Computed values

orthorhombic TiGe (titanium germanide) (#62)
functional: r²SCAN
unit cell volume: 127.7 Å³
number of atoms in the cell: 8